Calculated properties

We ran r2SCAN meta-GGA on cubic LiTaIr2 [Fm-3m, cubic] and found that its ΔH_f is -0.68 eV atom⁻¹. When tetragonal Ta4W5 [I4/mmm, tetragonal] is calculated with r2SCAN meta-GGA, the a-axis length is 9.673 Å and the c lattice constant is 3.212 Å. When the (001) facet of monoclinic Pt3Ge2Si2 [C2/m, monoclinic] (film thickness 10.0 Å) is calculated with r2SCAN meta-GGA, the DOS near E_F (about ±0.2 eV) is 0.376 states/eV per atom. When FeV5O12 [P1] is calculated with r²SCAN+U, the band gap pressure coefficient is -22.6 meV/GPa, the calculated volumetric deformation potential of the energy gap is 1.54 eV, the calculated rate of change of the minimum vertical gap with the natural logarithm of volume is 1.08 eV, the fractional change in magnetic moment per fractional change in volume is -0.08 and the modulus of hydrostatic compression is 68.0 GPa.